Calculated properties

compound  symmetry  theory  result
LaMgPd<sub>2</sub>In<sub>4</sub>  Amm2  DFT-r2SCAN  first-neighbor distance r(Pd–In) 2.73 Å; first-neighbor distance r(Mg–Pd) 2.77 Å; first-neighbor distance r(La–Pd) 2.87 Å
Ca<sub>3</sub>Rh<sub>4</sub>Al<sub>12</sub>  P6<sub>3</sub>/mmc  DFT-r2SCAN  first-neighbor distance r(Rh–Al) 2.38 Å; first-neighbor distance r(Ca–Al) 2.96 Å
La<sub>8</sub>AsP<sub>3</sub>Te<sub>4</sub>  R-3m  r2SCAN+rVV10  first-neighbor distance r(La–P) 2.99 Å; first-neighbor distance r(La–As) 3.03 Å; first-neighbor distance r(La–Te) 3.25 Å
BiGaWO6  P-31c  DFT-r2SCAN  first-neighbor distance r(W–O) 1.92 Å; first-neighbor distance r(Ga–O) 1.97 Å; first-neighbor distance r(Bi–O) 2.38 Å
Fr<sub>3</sub>AlH<sub>6</sub>  Fm-3m  DFT-r2SCAN  first-neighbor distance r(Al–H) 1.78 Å; first-neighbor distance r(Fr–H) 2.91 Å
BaNiPdO<sub>4</sub>  Imma  r2SCAN+U  first-neighbor distance r(Pd–O) 2.03 Å; first-neighbor distance r(Ni–O) 2.12 Å; first-neighbor distance r(Ba–O) 2.38 Å
La<sub>8</sub>SiSe<sub>4</sub>S<sub>3</sub>  R-3m  r2SCAN+rVV10  first-neighbor distance r(La–S) 2.94 Å; first-neighbor distance r(La–Si) 2.95 Å; first-neighbor distance r(La–Se) 3.08 Å
α-BiB3O6  C2  DFT-r2SCAN  first-neighbor distance r(B–O) 1.34 Å; first-neighbor distance r(Bi–O) 2.11 Å
V<sub>2</sub>WSi<sub>6</sub>  C222  DFT-r2SCAN  shortest Si–Si distance 2.44 Å; first-neighbor distance r(V–Si) 2.48 Å; first-neighbor distance r(W–Si) 2.55 Å
CuInSn<sub>2</sub>Se<sub>5</sub>  Cmc2<sub>1</sub>  r2SCAN+rVV10  first-neighbor distance r(Cu–Se) 2.36 Å; first-neighbor distance r(In–Se) 2.63 Å; first-neighbor distance r(Sn–Se) 2.66 Å
TaAl<sub>10</sub>  Fd-3m  DFT-r2SCAN  first-neighbor distance r(Ta–Al) 2.59 Å; shortest Al–Al distance 2.66 Å
C9H16B10N2  P-1  r2SCAN+rVV10  first-neighbor distance r(C–H) 1.08 Å; first-neighbor distance r(H–B) 1.18 Å; first-neighbor distance r(C–N) 1.31 Å; first-neighbor distance r(B–N) 1.48 Å
CaBiCoO<sub>5</sub>  P2<sub>1</sub>/c  r2SCAN+U  first-neighbor distance r(Co–O) 1.83 Å; first-neighbor distance r(Bi–O) 2.06 Å; first-neighbor distance r(Ca–O) 2.23 Å
Tl2CuCrS4  Fddd  DFT-r2SCAN  first-neighbor distance r(Cr–S) 2.14 Å; first-neighbor distance r(Cu–S) 2.29 Å; first-neighbor distance r(Tl–S) 3.19 Å
Na<sub>5</sub>PoO<sub>6</sub>  C2/m  DFT-r2SCAN  first-neighbor distance r(Po–O) 2.06 Å; first-neighbor distance r(Na–O) 2.32 Å
NbWIrPt  Pmmm  DFT-r2SCAN  first-neighbor distance r(Ir–Pt) 2.78 Å; first-neighbor distance r(Nb–W) 2.78 Å
NbMo  Cmmm  DFT-r2SCAN  first-neighbor distance r(Nb–Mo) 2.77 Å
Hf<sub>4</sub>Ni<sub>3</sub>Al<sub>16</sub>  P4/mmm  DFT-r2SCAN  first-neighbor distance r(Ni–Al) 2.29 Å; shortest Al–Al distance 2.60 Å; first-neighbor distance r(Hf–Al) 2.90 Å
Ti<sub>3</sub>Ta<sub>3</sub>Ir<sub>2</sub>  R32  DFT-r2SCAN  first-neighbor distance r(Ti–Ta) 2.53 Å; first-neighbor distance r(Ta–Ir) 2.82 Å
Ag<sub>5</sub>InGa<sub>2</sub>  Immm  DFT-r2SCAN  first-neighbor distance r(Ag–Ga) 2.65 Å; shortest In–In distance 2.97 Å
dipotassium tetraborate  P-1  DFT-r2SCAN  first-neighbor distance r(B–O) 1.36 Å; first-neighbor distance r(K–O) 2.64 Å
RbKSn<sub>2</sub>Br<sub>6</sub>  R3  r2SCAN+rVV10  first-neighbor distance r(Sn–Br) 2.78 Å; first-neighbor distance r(K–Br) 3.30 Å; first-neighbor distance r(Rb–Br) 3.39 Å
Sr<sub>2</sub>MnS<sub>2</sub>F<sub>2</sub>  P-4m2  DFT-r2SCAN  first-neighbor distance r(Mn–S) 2.44 Å; first-neighbor distance r(Sr–F) 2.45 Å
Sr<sub>2</sub>Ag<sub>2</sub>In  C2/c  DFT-r2SCAN  shortest Ag–Ag distance 2.85 Å; first-neighbor distance r(Ag–In) 2.93 Å; first-neighbor distance r(Sr–Ag) 3.29 Å